DFT results

formula; symmetry; theory; absorption cross section per unit volume of a small sphere in water from 400 to 700 nm [μm²/μm³]; absorption cross section per unit volume of a small sphere in water from 700 to 1350 nm [μm²/μm³]
Ru3CoSr2Si4; P-4m2, #115; r²SCAN; 17; 8.6
Pd5YGe; P4/mmm, #123; r²SCAN; 14; 3.5
Hf4BN3; Pm-3m; r²SCAN; 29; 8.0
Au6ZnSb; C2/m; r²SCAN; 16; 3.0
CuPt2Nb; P4/mmm, #123; r²SCAN; 12; 3.9
Pt4RhLa; Cmmm, #65; r²SCAN; 13; 3.7
Au2YLa; P4/mmm, #123; r²SCAN; 30; 6.9
LaPdCu; P-6m2; r²SCAN; 17; 7.1